Al6Cu3Ru in No. 156 | hybrid DFT (HSE06) | volume: 15.0 A^3/atom
BaH4O4P2 in No. 68 | r2SCAN+rVV10 (remark: elastically unstable) | second-order elastic constant C44: -4.1 GPa | second-order elastic constant C55: 20.7 GPa | second-order elastic constant C66: 17.1 GPa